Q: What does r²SCAN give for a neutral Al vacancy in Ca3Al2Ge2 (Immm) (Al-rich)?
A: The unrelaxed formation energy is 1.76 eV.

Task: estimate the r²SCAN result for a neutral Ni vacancy in half-Heusler TiNiSn (F-43m) (Ni-rich).
Answer: unrelaxed formation energy 2.40 eV and change of net moment 0.0 μB

Task: estimate the r²SCAN result for a neutral Ag vacancy in Ag3Ga2AlSe6 (I-4) (site 2c at 0 0.5 0.25, Ag-rich).
Answer: unrelaxed formation energy 1.07 eV

Task: estimate the r²SCAN result for a neutral vacant Y site (Va_Y) in Y3GaO6 (Cmc2_1) (8b lattice site, (x, y, z) = (0.19, 0.39, 0.05), Y-rich chemical potential limit).
Answer: unrelaxed formation energy 15.70 eV and change of net moment 1 μB

Task: estimate the r²SCAN result for a neutral vacant Au site (Va_Au) in BaAu3Ge (P4/nmm) (4e (0, 0, 0.5), Au-rich environment).
Answer: unrelaxed formation energy 0.52 eV

Task: estimate the r²SCAN result for a neutral vacant F site (Va_F) in TlIn3F10 (Pmma) (Wyckoff position 4i (0.04, 0, 0.32), F-rich limit).
Answer: unrelaxed formation energy 5.50 eV

Q: What does r²SCAN give for a neutral vacant Ti site (Va_Ti) in c-titanium(IV) sulfide (Ti-rich)?
A: The unrelaxed formation energy is 8.78 eV and the change of net moment is 0.0 μB.

Q: What does r²SCAN give for a neutral vacant Sc site (Va_Sc) in Sc2VO4(AsO4) (I-4m2) (Sc-rich growth conditions, 2c site at fractional coordinates (0, 0.5, 0.25))?
A: The unrelaxed formation energy is 17.30 eV and the change of net moment is 1 μB.

Task: estimate the r²SCAN result for a neutral vacant O site (Va_O) in Na2Ba2UO2S4 (P-1) (O-rich).
Answer: unrelaxed formation energy 4.99 eV

Task: estimate the r²SCAN result for a neutral vacant Ni site (Va_Ni) in NiPt3Si4 (P2_1/m) (Ni-rich).
Answer: unrelaxed formation energy 1.74 eV and change of net moment 0.0 μB

Task: estimate the r²SCAN result for a neutral Ga vacancy in YNiGa4 (Cmcm) (site 4c at 0 0.57 0.25, Ga-rich).
Answer: unrelaxed formation energy 1.02 eV and change of net moment 0.0 μB

Task: estimate the r2SCAN+rVV10 result for a neutral vacant Se site (Va_Se) in AgInSeS (Cc) (Se-rich).
Answer: unrelaxed formation energy 3.24 eV and change of net moment 0.0 μB